Compound & Space group & Functional & Remark & Result \\
\hline
TaIr$_{7}$ & Fm$\bar{3}$m & rSCAN & - & cell volume (32 atoms) 467.6 Å³ \\
InFeRh$_{4}$Al$_{2}$ & P4/mmm & r²SCAN & not the ground state & cell volume V (8 atoms) 113.0 Å³ \\
Na4Co3O6 & Cm & PBE+U & - & conventional cell volume 753.5 Å³; number of formula units Z 4 \\
ZnTe & F-43m & PBE+D3(BJ) & - & unit cell volume 223.6 Å³; number of atoms in the cell 8; volume per atom 27.95 Å³ \\
VTa2 & P-3m1 & optB88-vdW & - & unit-cell volume 50.13 Å³; number of formula units Z 1 \\
delafossite CuRhO$_{2}$ & - & optB88-vdW & - & conventional cell volume (hexagonal axes, 12 atoms) 146.3 Å³ \\
AlB2-type tungsten diboride & - & PBEsol & - & cell volume 26.08 Å³; number of atoms in the cell 3 \\
Hf$_{3}$Pt$_{4}$Bi$_{2}$Sb$_{2}$ & I$\bar{4}$2m & r²SCAN & - & volume of the unit cell (22 atoms) 521.2 Å³ \\
AlInSi$_{2}$O$_{6}$ & P312 & MACE-MPA-0+D3(BJ) (machine-learned potential) & - & cell volume 134.7 Å³; number of formula units Z 1 \\
LiSr$_{4}$B$_{3}$N$_{6}$ & Im$\bar{3}$m & HSE06 & - & volume of the unit cell (Z = 2) 412.2 Å³ \\
V3(PO4)2 & C2/m & r2SCAN+U & - & unit cell volume (26 atoms) 266.8 Å³ \\
zinc-blende ZnS & F-43m & PBE & - & unit cell volume 162.4 Å³; number of formula units Z 4 \\
ScAl$_{2}$Sn & I4/mmm & r²SCAN & - & volume of the unit cell 154.6 Å³; number of formula units Z 2 \\
Rb2Sc2F4BrCl3 & I4mm & PBEsol & - & conventional cell volume (24 atoms) 558.8 Å³; volume per atom 23.28 Å³ \\
Cs2MgICl3 & Immm & HSE06 & - & cell volume V 512.9 Å³; number of formula units Z 2 \\
TlCu$_{7}$S$_{4}$ & P4/n & r²SCAN & - & unit cell volume (Z = 4) 789.6 Å³ \\
TiNi$_{3}$Al$_{4}$ & I4/mmm & MEAM (force field) & doubtful: it relaxed to a cell whose proportions differ from the given one's by over 8% & volume of the unit cell 214.2 Å³; number of formula units Z 2 \\
Sc$_{2}$PdAg & Fm$\bar{3}$m & MACE-MPA-0 (machine-learned potential) & - & cell volume 308.4 Å³; number of atoms in the cell 16 \\
BeZnSe$_{2}$ & I$\bar{4}$2d & HSE06 & - & unit-cell volume (Z = 4) 317.5 Å³ \\
Ta$_{4}$TiN$_{5}$ & P$\bar{6}$m2 & r²SCAN & - & cell volume V (Z = 1) 105.7 Å³ \\
ZnAl2S4 & Cc & r²SCAN & - & unit cell volume (Z = 4) 619.1 Å³ \\
TiTaC$_{2}$ & P4/mmm & r²SCAN & - & volume of the unit cell 42.78 Å³; number of formula units Z 1 \\
Bi$_{2}$Te$_{3}$O$_{10}$ & C2/c & r²SCAN & - & unit cell volume (60 atoms) 977.0 Å³ \\
Co$_{2}$B$_{6}$O$_{9}$F$_{3}$(NO$_{3}$) & P1 & r2SCAN+U+rVV10 & - & unit cell volume 237.4 Å³; number of atoms in the cell 24; volume per atom 9.890 Å³ \\
Hg$_{2}$NpO$_{4}$ & C2/c & r2SCAN+rVV10 & - & cell volume V (28 atoms) 481.3 Å³ \\
CsCl-type AgCd & - & MACE-MPA-0 (machine-learned potential) & - & unit-cell volume (Z = 1) 38.77 Å³; volume per atom 19.38 Å³ \\
RhGeO$_{4}$ & I4$_{1}$md & r²SCAN & - & unit cell volume (24 atoms) 237.1 Å³; volume per atom 9.880 Å³ \\
CsZnPS4 & I-4 & r2SCAN+rVV10 & - & unit cell volume (14 atoms) 375.3 Å³; volume per atom 26.81 Å³ \\
NaCuInS3 & Imm2 & PET-MAD-S 1.6 (machine-learned potential) & - & volume of the conventional unit cell (12 atoms) 236.3 Å³ \\
C6H6CdN4 & P-1 & r2SCAN+rVV10 & - & unit cell volume (68 atoms) 815.3 Å³ \\
TlSe-type TlInTe2 & I4/mcm & PBEsol & - & cell volume V 503.8 Å³; number of formula units Z 4 \\
NaSr$_{6}$O$_{6}$(O$_{2}$) & P2$_{1}$/m & r²SCAN & - & unit cell volume (Z = 2) 491.1 Å³ \\